First-principles data

1. NaCoF₃ in No. 62: r²SCAN+U average Bader charge of Na 0.91 e, average Bader charge of Co 1.54 e, average Bader charge of F -0.82 e
2. Na₄Yb₂SiP₄ in No. 9: r²SCAN average Bader charge of Na 0.81 e, average Bader charge of Yb 1.42 e, average Bader charge of Si 1.78 e, average Bader charge of P -1.96 e